Computed values

| formula | symmetry | method | result |
|---|---|---|---|
| Sc₃TiTa₂ | P4mm, No. 99 | DFT-r2SCAN | unit-cell volume (Z = 1) 129.0 Å³; volume per atom 21.50 Å³ |
| Y₅Co₄Cu | P4/mmm, No. 123 | DFT-PBEsol | unit-cell volume 183.0 Å³; number of atoms in the cell 10 |